r²SCAN run on CGa2NSc4 (P-3m1, no. 164) finished: E_above_hull = 97 meV per atom, cohesive energy = 5.26 eV per atom, electronic density of states at the Fermi level N(E_F) = 0.41 per eV per atom, unrenormalised electronic heat capacity coefficient = 7.76 mJ/(mol K²), volumetric mass density = 4.36 g/cm^3
r²SCAN run on Ag2Sc3Zn7 (R-3m, no. 166) finished: E_above_hull = 40 meV per atom, cohesive energy = 2.64 eV per atom, electronic density of states at the Fermi level N(E_F) = 0.61 per eV per atom, unrenormalised electronic heat capacity coefficient = 17.4 mJ/(mol K²), volumetric mass density = 6.68 g/cm^3
r²SCAN run on Ga3Mg3Zn (C2/m, no. 12) finished: E_above_hull = 26 meV per atom, cohesive energy = 2.30 eV per atom, electronic density of states at the Fermi level N(E_F) = 0.28 per eV per atom, unrenormalised electronic heat capacity coefficient = 4.62 mJ/(mol K²), volumetric mass density = 4.36 g/cm^3
r²SCAN run on AgAl12Y4 (Im-3m, no. 229) finished: E_above_hull = 14 meV per atom, cohesive energy = 4.11 eV per atom, electronic density of states at the Fermi level N(E_F) = 0.33 per eV per atom, unrenormalised electronic heat capacity coefficient = 13.1 mJ/(mol K²), volumetric mass density = 4.00 g/cm^3